When AlPdCoMn [F$\bar{4}$3m, No. 216] is calculated with r²SCAN, the net magnetic moment is 1.26 μB per atom.
When Ga2CoO4 (spinel, Fd-3m) is measured, the thermal conductivity is 13.4 W/(m K) (single crystal, 298 K). We ran r²SCAN+U on inverse spinel Ga$_2$CoO$_4$ [Imma, No. 74] (at 300 K) and found that its lattice thermal conductivity (a) is 28 W/(m K), its lattice thermal conductivity (b) is 28 W/(m K) and its lattice thermal conductivity (c) is 28 W/(m K).
We ran r²SCAN on NbGe$_2$ [Fddd, No. 70] and found that its density of states within about 0.2 eV of the Fermi level is 0.339 states/eV per atom, its Drude plasma energy (mean over directions) is 3.650 eV and its resistivity times mean free path, ρλ (mean over directions) is 20.43 10⁻¹⁶ Ω m².
When Fr2H2Po [C2/c] is calculated with r²SCAN+rVV10 shifted to the HSE06 gap, the refractive index at long wavelengths is 2.08, the electronic permittivity is 4.34, the refractive index at 589 nm is 2.27, the birefringence at long wavelengths is 0.021, the birefringence at 589 nm is 0.029 and the Abbe number is 6.5.